crystal & symmetry & theory & result \\
\hline
HfTi₃O₈ & C2/m, No. 12 & optB88-vdW & unit cell volume (24 atoms) 266.7 Å³ \\
Ca₂YCu₃ & P4/mmm, No. 123 & PET-MAD-S 1.6 (machine-learned potential) & unit cell volume 129.7 Å³; number of formula units Z 1; volume per atom 21.62 Å³ \\
TiSiO₄ & Cmmm, No. 65 & MACE-MPA-0 (machine-learned potential) & unit cell volume 111.1 Å³; number of formula units Z 2 \\
KBaYS₃ & C2/m, No. 12 & r2SCAN meta-GGA & unit cell volume 676.6 Å³; number of atoms in the cell 24 \\
FeIrNiGa & F-43m, No. 216 & r2SCAN meta-GGA & unit cell volume (16 atoms) 205.1 Å³ \\
RbCuTaN₂ & P-4m2, No. 115 & MACE-MPA-0 (machine-learned potential) & unit cell volume (5 atoms) 90.04 Å³ \\
Cu₆Mn₉O₂₀ & Cm, No. 8 & r²SCAN+U & unit cell volume (Z = 4) 1470 Å³ \\
Cd2Pb2SSe3 & P3m1 & SevenNet-0 (machine-learned potential) & unit cell volume 265.5 Å³; number of atoms in the cell 8; volume per atom 33.19 Å³ \\
SnGe₃S₂Te₂ & R-3m, No. 166 & MACE-MPA-0 (machine-learned potential) & unit cell volume (hexagonal axes) 594.5 Å³; number of formula units Z 3 \\
CoAsO4 & Imma & r²SCAN+U & unit cell volume 257.3 Å³; number of formula units Z 4 \\
In2GeO & R-3m & MACE-MPA-0 (machine-learned potential) & unit cell volume (hexagonal axes) 482.3 Å³; number of formula units Z 6; volume per atom 20.10 Å³ \\
SrCd & Pm-3m & r2SCAN meta-GGA & unit cell volume (2 atoms) 65.88 Å³; volume per atom 32.94 Å³ \\
Si₃C & P-4m2, No. 115 & r²SCAN+rVV10 & unit cell volume (4 atoms) 58.52 Å³; volume per atom 14.63 Å³ \\
Mn2NiPd5 & Cmmm & r2SCAN meta-GGA & unit cell volume 229.4 Å³; number of atoms in the cell 16 \\
BaTi4O9 & Pmmn & HSE06 hybrid DFT & unit cell volume 346.4 Å³; number of atoms in the cell 28; volume per atom 12.37 Å³ \\
AlP & Cmc2₁, No. 36 & HSEsol & unit cell volume (Z = 12) 499.4 Å³; volume per atom 20.81 Å³ \\